First-principles data

| compound | space group | functional | result |
|---|---|---|---|
| SbTe3 | P4/mmm | PBEsol | lowest optical phonon at the zone centre (negative if imaginary) 44.94 cm⁻¹; mean linear thermal expansion coefficient at 300 K 17.11 10⁻⁶/K; mean Grüneisen parameter at 300 K 2.231; heat capacity at constant pressure at 300 K 103.36 J/(mol K); entropy at 298.15 K 201.96 J/(mol K) |
| TiRu2Ge | P4/mmm | PET-OMAD-S (machine-learned potential) | lowest optical phonon at the zone centre (negative if imaginary) 151.3 cm⁻¹; mean linear thermal expansion coefficient at 300 K 8.387 10⁻⁶/K; thermal expansion coefficient across the c axis at 300 K 7.437 10⁻⁶/K; thermal expansion coefficient along the c axis at 300 K 10.29 10⁻⁶/K; mean Grüneisen parameter at 300 K 1.991; heat capacity at constant pressure at 300 K 93.24 J/(mol K) |